Computed values

According to r2SCAN+rVV10, Li2OsBr6 (#162) has an energy separation to the next valence band of the same spin of 0.39 eV.
At the r2SCAN meta-GGA level, BaYAgSSe2 (#63) shows a hole effective mass m_h* harmonically averaged over directions of 0.477 mₑ.
According to r2SCAN+rVV10 with HSE06 band edges, Pr-site Tb (TbPr) in Cs3Pr2PmS6 (#12) (growth conditions most conducive to defect formation) has a defect formation energy E^f for a mid-gap Fermi level of 0.07 eV.
According to r2SCAN meta-GGA, Zr6MoAu (#139) has a volume-normalized absorption cross section of a small nanosphere in water (400–700 nm) of 13 μm²/μm³ and a volume-normalized absorption cross section of a small nanosphere in water (700–1350 nm) of 4.2 μm²/μm³.
According to r2SCAN meta-GGA, Mn2TaGa (P4/mmm) has a ⟨V_Bader⟩(Mn) of 13.5 Å³, a ⟨V_Bader⟩(Ta) of 16.0 Å³ and a ⟨V_Bader⟩(Ga) of 16.0 Å³.
At the r2SCAN meta-GGA level, the (10-10) facet of HfRu3Ga2 (#164) (terminated by RuGa over HfRu) shows a γ_surf of 2.38 J/m2.
According to r2SCAN meta-GGA, BaMgAgGa (R3m) (at 1.5 GPa) has a volume change of -3.801 %.
At the r2SCAN+rVV10 level, FrTl4Cl5 (Immm) shows a 6s-projected electron count per Tl site in the occupied bands of 1.9, an occupied Tl 6s band centre relative to the VBM of -3.48 eV, a 6p-projected electron count per Tl site in the occupied bands of 0.7, a 3p-projected electron count per Cl site in the occupied bands of 5.5 and an occupied Cl 3p band centre relative to the VBM of -1.92 eV.
According to r2SCAN + spin-orbit coupling, holes in TmIr3B2 (P6/mmm) (remark: The undoped crystal's own electrons and holes change the coefficient by 10 μV/K or more up to 10²¹ per cm³ at 300 K, up to 10²¹ at 600 K and up to 10²¹ at 900 K, and the second set's often at heavier doping and lower temperature too. Those values, of which some even have their sign reversed, hang on the overlap, and on giving electrons and holes the same relaxation time. r2SCAN can close a real gap. In the DFT code and without spin-orbit coupling, HSE06 gives these bands no gap) has a S (900 K, doping 1e+18 cm⁻³) of -29 μV/K, a S (900 K, doping 1e+19 cm⁻³) of -29 μV/K, a S (900 K, doping 1e+20 cm⁻³) of -29 μV/K and a S (900 K, doping 1e+21 cm⁻³) of -29 μV/K.
At the GFN1-xTB (tight binding) level, Al4NAs2P (P3m1) shows a lowest zone-center optical phonon frequency (negative if imaginary) of 34.29 cm⁻¹.
At the HSE06 hybrid DFT level, the (110) facet of LiTaIrAl (#216) (15.1 Å slab) (remark: doubtful: it includes the strain energy of another functional's geometry) shows a γ_surf of 2.65 J/m2.
At the r2SCAN meta-GGA level, β-magnesium silver antimonide shows a real relative permittivity (n² − k²) at 633 nm of 23 and an imaginary part of the relative permittivity at 633 nm of 20.